Computed values

NiAs-type PtSb in P6₃/mmc by PBEsol + SOC -> highest phonon energy ħω_max 25 meV
NbAu2 in P6/mmm by PBEsol + SOC -> highest phonon energy ħω_max 27 meV
La-Zn compound LaZn₄ in Cmcm by r2SCAN meta-GGA -> highest phonon energy ħω_max 27 meV
TaSi2 in I4/mmm by PBEsol + SOC -> highest phonon energy ħω_max 45 meV
ZrGeSb in P4/nmm by PBEsol + SOC -> highest phonon energy ħω_max 29 meV
Sr-Ir-In compound SrIr₂In₂ in I4/mmm by PBEsol + SOC -> highest phonon energy ħω_max 27 meV
yttrium platinum antimonide YPt₅Sb in P4/mmm by PBEsol + SOC -> highest phonon energy ħω_max 28 meV
Ca-Pt-In compound CaPtIn₂ in Cmcm by r2SCAN meta-GGA -> highest phonon energy ħω_max 25 meV
Sc-Mo compound ScMo in P4/nmm by r2SCAN meta-GGA -> highest phonon energy ħω_max 34 meV
DyRuAsO in P4/nmm by r2SCAN meta-GGA -> highest phonon energy ħω_max 69 meV
calcium rhodium silver nitride Ca₂RhAgN in P4/mmm by r2SCAN meta-GGA -> highest phonon energy ħω_max 100 meV
zirconium aluminum carbide Zr₅Al₂C₃ in R-3m by r2SCAN meta-GGA -> highest phonon energy ħω_max 78 meV
molybdenum gallium carbide Mo₂Ga₂C in P6₃/mmc by r2SCAN meta-GGA -> highest phonon energy ħω_max 81 meV
LaNi2AsN in Cmcm by r2SCAN meta-GGA -> highest phonon energy ħω_max 65 meV
half-Heusler MgPdSb by PBEsol + SOC -> highest phonon energy ħω_max 29 meV
α-Ta₂C in P-3m1 by PBEsol + SOC -> highest phonon energy ħω_max 86 meV
yttrium rhodium germanide YRh₄Ge₆ in I-42m by r2SCAN meta-GGA -> highest phonon energy ħω_max 37 meV
Sc-Ni-In compound ScNi₂In in Fm-3m by r2SCAN meta-GGA -> highest phonon energy ħω_max 31 meV